Computed values

[r²SCAN with HSE06 band edges] Zn3Mo2O9 (space group P21/m, monoclinic), interstitial H atom (H_i): emission width at 300 K (hole capture at charge 0) = 0.74 eV
[r²SCAN+D4] Fr3SbTe3 (space group C2/c, monoclinic): energy of formation = -0.93 eV per atom